Computed values

With r²SCAN+rVV10, we obtain for cubic Y3MgN in Pm-3m, No. 221 a net magnetic moment of 0.00 μB/formula unit.
Calculations on FePdSb6 in Pn-3 with r²SCAN+rVV10 yield a net magnetic moment per formula unit of 0.00 μB.
With GGA-PBE, we obtain for MnP-type PtGe in Pnma a magnetic moment of 0.00 μB/formula unit.
Calculations on hexagonal LaNiZn in P-62m, No. 189 with r²SCAN yield a total magnetic moment of 0.00 μB/formula unit.